DFT results

Formula	Space group	Functional	Calculated minimum direct band gap [eV]	Calculated E_g (with SOC) [eV]	Calculated E_g^dir (with SOC) [eV]
NaLuZn2F8	I422	HSE	7.30	6.95	7.28